monoclinic yttrium zinc selenide Y<sub>6</sub>ZnSe<sub>5</sub> (space group C2/m, No. 12) was studied in r²SCAN, where its average Bader charge of Y equals 1.70 e, its average Bader charge of Zn equals -2.26 e and its average Bader charge of Se equals -1.58 e. orthorhombic Cu-Zn compound Cu<sub>6</sub>Zn<sub>5</sub> (space group Immm, No. 71) was studied in r²SCAN, where its average Bader charge of Cu equals -0.12 e and its average Bader charge of Zn equals 0.15 e.